Calculated properties

formula & symmetry & functional & unscreened intraband plasma energy [eV] & smallest principal Drude plasma energy ħω_p [eV] & lowest volume plasmon energy E_p [eV] & solar absorptance of an opaque sample [%] & visible light transmission (VLT) through a 10 nm film [%] & width of the hyperbolic frequency range [eV] \\
\hline
Cu5Sn2S7 & C2 & r2SCAN meta-GGA & 2.05 & 1.74 & 18.42 & 73 & 60 & 0.00 \\